Ga4Sb3As in I-42m by r2SCAN+rVV10 -> lattice vibrational free energy at 50 K 28 meV/atom, lattice vibrational free energy at 100 K 23 meV/atom, lattice vibrational free energy at 200 K 1 meV/atom, lattice vibrational free energy at 298 K -31 meV/atom, lattice vibrational free energy at 600 K -174 meV/atom, lattice vibrational free energy at 1000 K -424 meV/atom
Mn1 O4 Se1 in Cmcm by r2SCAN+U -> lattice vibrational free energy at 50 K 71 meV/atom, lattice vibrational free energy at 100 K 69 meV/atom, lattice vibrational free energy at 200 K 58 meV/atom, lattice vibrational free energy at 298 K 41 meV/atom, lattice vibrational free energy at 600 K -49 meV/atom, lattice vibrational free energy at 1000 K -222 meV/atom
Al4 Co3 Fe1 in P4/mmm by DFT (r2SCAN) -> lattice vibrational free energy at 50 K 51 meV/atom, lattice vibrational free energy at 100 K 50 meV/atom, lattice vibrational free energy at 200 K 42 meV/atom, lattice vibrational free energy at 298 K 24 meV/atom, lattice vibrational free energy at 600 K -69 meV/atom, lattice vibrational free energy at 1000 K -250 meV/atom
Ca1 O8 V2 Zr1 in I-4m2 by DFT (r2SCAN) -> lattice vibrational free energy at 50 K 74 meV/atom, lattice vibrational free energy at 100 K 73 meV/atom, lattice vibrational free energy at 200 K 64 meV/atom, lattice vibrational free energy at 298 K 49 meV/atom, lattice vibrational free energy at 600 K -33 meV/atom, lattice vibrational free energy at 1000 K -196 meV/atom
Ag1 F6 Ni1 Sr1 in P2_1/c by r2SCAN+U -> lattice vibrational free energy at 50 K 43 meV/atom, lattice vibrational free energy at 100 K 40 meV/atom, lattice vibrational free energy at 200 K 25 meV/atom, lattice vibrational free energy at 298 K 1 meV/atom, lattice vibrational free energy at 600 K -115 meV/atom, lattice vibrational free energy at 1000 K -326 meV/atom
Ga1 N3 Sr3 in P6_3/m by DFT (r2SCAN) -> lattice vibrational free energy at 50 K 48 meV/atom, lattice vibrational free energy at 100 K 45 meV/atom, lattice vibrational free energy at 200 K 31 meV/atom, lattice vibrational free energy at 298 K 8 meV/atom, lattice vibrational free energy at 600 K -103 meV/atom, lattice vibrational free energy at 1000 K -307 meV/atom
BaZnAsF in P4/nmm by DFT (r2SCAN) -> lattice vibrational free energy at 50 K 27 meV/atom, lattice vibrational free energy at 100 K 22 meV/atom, lattice vibrational free energy at 200 K 1 meV/atom, lattice vibrational free energy at 298 K -32 meV/atom, lattice vibrational free energy at 600 K -176 meV/atom, lattice vibrational free energy at 1000 K -426 meV/atom
Bi3 O6 Sc1 in R-3 by DFT (r2SCAN) -> lattice vibrational free energy at 50 K 48 meV/atom, lattice vibrational free energy at 100 K 44 meV/atom, lattice vibrational free energy at 200 K 29 meV/atom, lattice vibrational free energy at 298 K 5 meV/atom, lattice vibrational free energy at 600 K -109 meV/atom, lattice vibrational free energy at 1000 K -318 meV/atom
Dy1 P5 in P2_1/m by DFT (r2SCAN) -> lattice vibrational free energy at 50 K 50 meV/atom, lattice vibrational free energy at 100 K 48 meV/atom, lattice vibrational free energy at 200 K 35 meV/atom, lattice vibrational free energy at 298 K 14 meV/atom, lattice vibrational free energy at 600 K -91 meV/atom, lattice vibrational free energy at 1000 K -288 meV/atom
Al2 Mg1 O6 Te1 in C2/c by DFT (r2SCAN) -> lattice vibrational free energy at 50 K 79 meV/atom, lattice vibrational free energy at 100 K 78 meV/atom, lattice vibrational free energy at 200 K 71 meV/atom, lattice vibrational free energy at 298 K 58 meV/atom, lattice vibrational free energy at 600 K -15 meV/atom, lattice vibrational free energy at 1000 K -167 meV/atom
NiRhTaO6 in P42nm by r2SCAN+U -> lattice vibrational free energy at 50 K 69 meV/atom, lattice vibrational free energy at 100 K 68 meV/atom, lattice vibrational free energy at 200 K 60 meV/atom, lattice vibrational free energy at 298 K 45 meV/atom, lattice vibrational free energy at 600 K -37 meV/atom, lattice vibrational free energy at 1000 K -201 meV/atom
Ba1 F1 P1 Zn1 in P4/nmm by DFT (r2SCAN) -> lattice vibrational free energy at 50 K 32 meV/atom, lattice vibrational free energy at 100 K 28 meV/atom, lattice vibrational free energy at 200 K 10 meV/atom, lattice vibrational free energy at 298 K -20 meV/atom, lattice vibrational free energy at 600 K -153 meV/atom, lattice vibrational free energy at 1000 K -388 meV/atom